First-principles data

Q: What does DFT-r2SCAN give for Ca$_{2}$Pt$_{7}$Si$_{12}$ (P$\bar{3}$)?
A: The absorptive part ε$_{2}$ of the interband dielectric function averaged from 800 to 2500 nm is 33.

Task: estimate the DFT-r2SCAN result for Mn4Rh8Ga3Ge (R-3m).
Answer: ρλ along the worst axis 21.3 ×10⁻¹⁶ Ω m² and spin polarisation of the current 32 %

Task: estimate the DFT-r2SCAN result for Sc$_{4}$Pt$_{2}$AgGa (R$\bar{3}$m).
Answer: wavelength of the reflectance dip 490 nm and reflectivity at the dip wavelength 30 %

Q: What does DFT-r2SCAN give for the (100) Cd$_{3}$InCr$_{8}$AsSe$_{3}$S$_{12}$ surface (Pm) (remark: may be polar)?
A: The surface energy σ is 0.87 J/m2.

Q: What does r2SCAN+U give for Ba$_{2}$PuTcO$_{6}$ (Fm$\bar{3}$m)?
A: The average Bader charge of Ba is 1.58 e, the average Bader charge of Pu is 2.37 e, the average Bader charge of Tc is 2.11 e and the average Bader charge of O is -1.28 e.

Q: What does DFT-r2SCAN give for La2AgIn (Fm-3m)?
A: The volume dependence of the magnetic moment, ∂ln m/∂ln V is -4.57 and the bulk modulus is 50.3 GPa.

Task: estimate the r2SCAN+rVV10 result for In$_{2}$Sn$_{2}$Bi$_{3}$ (Cmmm).
Answer: imaginary part of the interband dielectric function at 0.5 eV 139, imaginary part of the interband dielectric function at 0.75 eV 90, imaginary part of the interband dielectric function at 1 eV 63, imaginary part of the interband dielectric function at 1.25 eV 44, imaginary part of the interband dielectric function at 1.5 eV 30 and imaginary part of the interband dielectric function at 2 eV 16

Task: estimate the SevenNet-0 (machine-learned potential) result for Fe6ZnGe (P4/mmm) (+0.8% biaxial strain in the (001) plane).
Answer: min. optical phonon freq. at Γ (imag. as negative) 56.26 cm⁻¹

Q: What does r2SCAN+rVV10 with HSE06 band edges give for a F dopant on a Se site (F$_{\mathrm{Se}}$) in rock-salt CaSe (Fm$\bar{3}$m)?
A: The ZPL position for hole capture by a center of charge 0 is 2.71 eV, the relaxation energy E$_{rel}$ (hole capture, initial charge 0) is 0.77 eV, the ⟨ħω⟩ (h⁺ capture, initial q = 0) is 27 meV, the lower limit of the Huang-Rhys parameter for hole capture at q = 0 is 28.6, the classical barrier height E$_{b}$ for nonradiative h⁺ capture at q = 0 is 1.22 eV and the emission maximum assuming radiative hole capture by a center of charge 0 is 1.94 eV.

Q: What does DFT-r2SCAN give for Ta$_{2}$FeCoRh$_{2}$Zn$_{2}$ (P$\bar{4}$m2)?
A: The average Bader charge of Ta is 1.28 e, the average Bader charge of Fe is -0.24 e, the average Bader charge of Co is -0.34 e, the average Bader charge of Rh is -1.16 e and the average Bader charge of Zn is 0.17 e.

Task: estimate the r2SCAN+U result for BaAcMnO4 (I4mm).
Answer: abs(m$_{spin}$) on Mn (SOC) 3.53 Bohr magnetons and total spin moment M$_{spin}$ with spin–orbit coupling (SOC) 4.00 μB per formula unit

Q: What does r2SCAN+rVV10 give for In2AsP (I-42d)?
A: The average on-site force constant of In is 137 N/m, the average on-site force constant of As is 157 N/m and the average on-site force constant of P is 163 N/m.